First-principles data

Within PBEsol, Co1 Fe1 Pd1 Pt1 (space group #47) is found to have a unit-cell volume of 52.13 Å³, a number of atoms in the cell of 4 and a volume per atom of 13.03 Å³.